Calculated properties

KMnH3 (Pm-3m) was studied in DFT (PBEsol), where its conventional cell volume equals 54.96 Å³, its number of atoms in the cell equals 5 and its volume per atom equals 10.99 Å³.
Within PET-OMat-S (machine-learned potential), MgS (P63mc) is found to have a conventional cell volume of 369.6 Å³ and a number of formula units Z of 8.
Zr4Mn3Fe3Ni2 (Amm2) was studied in DFT (r2SCAN), where its conventional cell volume equals 367.4 Å³ and its number of formula units Z equals 2.
HfSTe (P3m1) was studied in PBE+D3(BJ), where its conventional cell volume (Z = 1) equals 75.39 Å³.
Within r²SCAN+D3(BJ), Ta2Al (Cmcm) is found to have a conventional cell volume of 203.5 Å³ and a number of atoms in the cell of 12.
Bi2W3O10(TeO3)2 (C2/c) was studied in DFT (r2SCAN), where its conventional cell volume equals 1281 Å³ and its number of atoms in the cell equals 92.
Cu2Ga (P-3m1) was studied in r²SCAN+SOC, where its conventional cell volume (6 atoms) equals 74.92 Å³ and its volume per atom equals 12.49 Å³.
Within r²SCAN+rVV10, LaIn2Bi2 (P63/mmc) is found to have a conventional cell volume of 363.9 Å³, a number of atoms in the cell of 10 and a volume per atom of 36.39 Å³.